Simulation summary

Within DFT (r2SCAN), Ga2In2PSb3 (P3m1) is found to have a cell volume V (8 atoms) of 238.2 Å³.

Within hybrid DFT (HSE06), MgPuO2(OH)4·2H2O (I4) is found to have a cell volume V of 306.4 Å³ and a number of formula units Z of 2.

Within DFT (r2SCAN), wolframite-type InO4V is found to have a cell volume V (12 atoms) of 131.8 Å³.

AgAl (Cmcm) was studied in hybrid DFT (HSE06), where its cell volume V equals 136.6 Å³ and its number of formula units Z equals 4.